## Zr₂Cr₄Ga₃N₃ [C2/c]
DFT (r2SCAN) results
mean Bader basin volume V_Bader of Zr: 13.6 Å^3
mean Bader basin volume V_Bader of Cr: 10.1 Å^3
mean Bader basin volume V_Bader of Ga: 17.1 Å^3
mean Bader basin volume V_Bader of N: 10.2 Å^3

## Ag₆Zn₅Sn [P2/m]
DFT (r2SCAN) results
bare Drude plasma energy: 7.10 eV
lowest of the three principal unscreened plasma energies: 7.02 eV
lowest plasmon energy: 10.31 eV
−ε1/ε2 at 633 nm: 1.2
percentage of solar radiation absorbed by an opaque slab: 21 %
visible light transmittance of a 10 nm film: 23 %

## monoclinic Dy2O3 [C2/m], O vacancy, site 4i at 0.03 0 0.66
hybrid DFT (HSE06) results
remark: 4f levels left out
(2+/+) double donor level above the valence band: 3.75 eV
(2+/+) double donor level below the conduction band: 1.81 eV
(+/0) donor level above the valence band: 4.29 eV
(+/0) donor level below the conduction band: 1.27 eV
(0/-) acceptor level above the valence band: 5.16 eV
(0/-) acceptor level below the conduction band: 0.40 eV

## Cs₃MgCl₅ [I4/mcm]
r2SCAN+rVV10 results
ΔEf: -2.33 eV per atom

## KTlO₂ [R3̄m], Ga-on-Tl substitution (GaTl), substitution level 1/13
DFT (r2SCAN) results
substitutional energy: -2.36 eV

## BaAgP(0001)/Bi₂O₂Te(103)
r2SCAN+rVV10 results
W_sep: 0.73 J/m^2
shortest distance across the interface: 2.53 Å

## Pd₆Te (0001) surface [R3̄m], outermost layer a half-occupied layer of Te, subsurface Pd
DFT (r2SCAN) results
Δz of surface Te (positive away from the slab center): -0.32 Å

## ordered Sr₀.₅Ca₁.₅Ge [Pmc2₁], Ge-site vacancy (VGe), 2a site, fractional coordinates 0, 0.36, 0.76, growth limit where the defect forms most readily
r2SCAN with HSE06 band edges results
remark: further charges may be stable
E_form (EF at midgap): 0.53 eV